| crystal | symmetry | method | states at the Fermi level per eV per atom of its element (Ca 3d) | states at the Fermi level per eV per atom of its element (Ni 3d) | states at the Fermi level per eV per atom of its element (Si 3p) |
|---|---|---|---|---|---|
| Ca3NiSi2 | Pnma | r2SCAN | 0.33 | 0.86 | 0.82 |